Compound	Space group	System	Theory	Remark	Result
Ga₆Al	P4/mmm, No. 123	-	r²SCAN	-	D(EF) 0.36 per eV per atom
Zr₂O	P3̄1m, No. 162	-	r²SCAN	-	volumetric mass density 6.91 g cm⁻³; E_hull (compound itself excluded from the hull) -3 meV atom⁻¹; cohesion energy 6.71 eV atom⁻¹; DOS at the Fermi level 0.34 per eV per atom
iron uranate	Pca2₁, No. 29	-	r²SCAN+U	-	theoretical band gap 0.7 eV
D011 nickel trialuminide	-	-	r²SCAN	-	interband contribution to ε2 at 0.5 eV 61; interband contribution to ε2 at 0.75 eV 36; interband contribution to ε2 at 1 eV 33; interband contribution to ε2 at 1.25 eV 42; interband contribution to ε2 at 1.5 eV 42; interband contribution to ε2 at 2 eV 26
Au₇Zn	Fm3̄m, No. 225	-	r²SCAN	-	bare Drude plasma energy 7.68 eV; Q_LSP (−ε′/ε″) at 633 nm 3.2; solar absorptance at zero transmittance 22 %; T_lum (film thickness 10 nm) 55 %; average interband ε₂ between 800 and 2500 nm 23
Ta7Ni6	R-3m	-	MACE-MPA-0 (machine-learned potential)	-	cell volume per atom 15 Å³ per atom
ReFeNi	P3m1, No. 156	-	GGA-PBEsol	not the ground state	formation energy per atom 0.2 eV atom⁻¹
In₂Al₅P₇	R3m, No. 160	-	PET-OMAD-S (machine-learned potential)	-	G_Hill 37.04 GPa; VRH-averaged elastic modulus E 95.77 GPa; c11 133.3 GPa; c12 52.34 GPa; c13 43.90 GPa; c33 146.5 GPa
Zn₂BeO₃	Imm2, No. 44	at 600 K	r²SCAN	-	lattice thermal conductivity 9.8 W m⁻¹ K⁻¹; monoisotopic lattice thermal conductivity 10 W m⁻¹ K⁻¹; lattice contribution to the thermal conductivity with 100 nm grains 7.0 W m⁻¹ K⁻¹; lattice contribution to the thermal diffusivity 2.6 mm²/s; volumetric specific heat at constant volume 3.80 MJ/(m³ K); Cv-weighted anharmonic phonon linewidth as % of frequency 2.7
ordered Hf₀.₅Ti₁.₅Al	P3̄m1, No. 164	-	r²SCAN	metallic, and in good metals electrons carry most of the heat	B/G 1.60; longitudinal sound velocity vL 6.05 km/s; vt 3.54 km/s; average speed of sound 3.92 km/s; T_Debye 452 K; κph,min 1.1 W m⁻¹ K⁻¹
scandium iodide	R3̄, No. 148	Al dopant on a Sc site (Al_Sc)	r²SCAN+rVV10 with HSE06 band edges	-	unpaired electron count at charge +1 1; unpaired electron count at charge 0 0.00; unpaired electron count at charge -1 1
GaAsO₃	Cm, No. 8	-	r²SCAN	-	electron Fröhlich parameter αe 1.30; stabilisation energy of the electron polaron 96 meV; polaron-renormalized electron effective mass 0.48 m_0; Fröhlich coupling constant α for holes 2.85; polaronic binding energy of a hole 214 meV; effective mass of the hole polaron 3.3 m_0